DFT results

Calculations on YbOSe (space group P4/nmm, No. 129) with r2SCAN meta-GGA yield a conventional cell volume of 115.0 Å³, a number of atoms in the cell of 6 and a volume per atom of 19.16 Å³. With PBE+D4, we obtain for AlGaO3 (space group Cm, No. 8) a conventional cell volume (20 atoms) of 274.7 Å³ and a volume per atom of 13.73 Å³. Calculations on HfW (space group P21/m) with HSE06 hybrid DFT yield a conventional cell volume of 74.29 Å³ and a number of atoms in the cell of 4. Calculations on FeCo5 (space group Cmmm, No. 65) with revTPSS yield a conventional cell volume of 127.1 Å³ and a number of atoms in the cell of 12. With r2SCAN+rVV10, we obtain for Hg2SnSe4 (space group I-4, No. 82) a conventional cell volume of 393.7 Å³ and a number of formula units Z of 2. With HSE06 hybrid DFT, we obtain for high cristobalite (SiO2) a conventional cell volume of 404.9 Å³ and a number of formula units Z of 8. Calculations on Mg2CdZn2O5 (space group R3m, No. 160) with DFT (PBEsol) yield a conventional cell volume (hexagonal axes, 30 atoms) of 379.5 Å³. With r2SCAN+rVV10, we obtain for SrTe2 (space group Pa-3, No. 205) a conventional cell volume of 484.2 Å³ and a number of atoms in the cell of 12. With SCAN+rVV10, we obtain for CaLu2AlO (space group P4/mmm, No. 123) a conventional cell volume (Z = 1) of 97.93 Å³. Calculations on Ca3La2 (space group C2/m, No. 12) with HISS yield a conventional cell volume (Z = 2) of 428.2 Å³. With DFT (PBEsol), we obtain for Ba3SSe2 (space group Immm, No. 71) a conventional cell volume of 407.5 Å³ and a number of atoms in the cell of 12. Calculations on Mg3Al2N4 (space group C2/c, No. 15) with PBE+D3(BJ) yield a conventional cell volume (Z = 4) of 383.6 Å³. With DFT (PBE), we obtain for CaIr2B2 (space group Fddd) a conventional cell volume of 594.4 Å³, a number of formula units Z of 8 and a volume per atom of 14.86 Å³. With r2SCAN+rVV10, we obtain for Ho5InTe4 (space group I4/m, No. 87) a conventional cell volume (20 atoms) of 573.2 Å³. With MACE-MPA-0 (machine-learned potential), we obtain for PbHg4S3Te2 (space group I4/mmm, No. 139) a conventional cell volume of 526.0 Å³ and a number of formula units Z of 2. Calculations on SnGe2C (space group Pmm2, No. 25) with HSE06 hybrid DFT yield a conventional cell volume of 75.96 Å³ and a number of atoms in the cell of 4. With r2SCAN meta-GGA, we obtain for Rb3CaNp2O9 (space group P-3m1) a conventional cell volume (Z = 1) of 240.8 Å³. Calculations on Tl3La2CeS6 (space group C2/m) with r2SCAN+rVV10 yield a conventional cell volume of 686.4 Å³, a number of formula units Z of 2 and a volume per atom of 28.60 Å³. Calculations on YZn2Sn2 (space group P4/nmm) with PET-OMat-S (machine-learned potential) (remark: doubtful: it relaxed to a cell whose proportions differ from the given one's by over 8%) yield a conventional cell volume (10 atoms) of 232.9 Å³ and a volume per atom of 23.29 Å³. With MACE-MPA-0+D3(BJ) (machine-learned potential), we obtain for Cs3TaNb2O9 (space group P4mm) a conventional cell volume (Z = 1) of 280.2 Å³. With r2SCAN+rVV10, we obtain for AgCuSF6 (space group P1) a conventional cell volume of 248.6 Å³ and a number of atoms in the cell of 18. Calculations on NiAu2Sn4 (space group C2/m, No. 12) with r2SCAN meta-GGA yield a conventional cell volume (Z = 2) of 305.6 Å³ and a volume per atom of 21.83 Å³. Calculations on KAuC2 (space group P4_2/mmc, No. 131) with DFT (PBEsol) yield a conventional cell volume of 195.1 Å³, a number of atoms in the cell of 8 and a volume per atom of 24.39 Å³. Calculations on LiOH (space group Ama2, No. 40) with SevenNet-l3i5 (machine-learned potential) yield a conventional cell volume of 96.62 Å³ and a number of atoms in the cell of 12.